DFT results

formula  symmetry  case  method  heat of formation [eV atom⁻¹]
ILa2P  P-3m1, No. 164  -  r2SCAN  -1.63
LaEuZr2N4  R-3m  -  r2SCAN  -1.74
Ta2TiC3  I4/mmm  -  PBEsol  -0.81
LiO3W  Cc, No. 9  -  r2SCAN+U  -2.22
K2C3O4F6  Pnnm  -  PBE0  -1.92
FLi2MnO2  C2/m, No. 12  -  r2SCAN+U  -2.49
Be2Pd3U  P6/mmm, No. 191  -  PBE  -0.41
B2CoGa2Mo2  Cmmm, No. 65  -  r2SCAN  -0.27
Fe3GaPt2  Cmmm, No. 65  -  r2SCAN+rVV10  -0.32
GeKSe4Sm  P2_1, No. 4  -  PBE  -1.14
N2SiTi  R-3m, No. 166  -  PBEsol  -1.17
LuP2Ru2  I4/mmm, No. 139  -  r2SCAN  -1.08
Li8Pb5  I4/mmm, No. 139  -  PBEsol  -0.31
Ca13Zn6  Im-3, No. 204  NSP calculation  r2SCAN  -0.12
NH5P2  C2/c  -  r2SCAN+D4  -0.07
Y2RhAu  Fm-3m  -  PBE  -0.83